1. Cu$_3$NiZr$_8$ (P4/mmm): r2SCAN L* value 81, color coordinate a* -2, b* coordinate in CIELAB colour space -2, CIELAB chroma C* 3
2. TbCu₄In (F-43m), valence-band holes: r²SCAN + spin-orbit coupling (remark: The undoped crystal's own electrons and holes change the coefficient by 10 μV/K or more up to 10²⁰ per cm³ at 300 K, up to 10²¹ at 600 K and up to 10²¹ at 900 K, and the second set's often at heavier doping and lower temperature too. Those values hang on the overlap, and on giving electrons and holes the same relaxation time. r2SCAN can close a real gap. In the DFT code and without spin-orbit coupling, HSE06 gives these bands no gap) thermopower at 600 K for a doping level of 1e+18 cm⁻³ 7 uV/K, thermopower at 600 K for a doping level of 1e+19 cm⁻³ 11 uV/K, thermopower at 600 K for a doping level of 1e+20 cm⁻³ 44 uV/K, thermopower at 600 K for a doping level of 1e+21 cm⁻³ 112 uV/K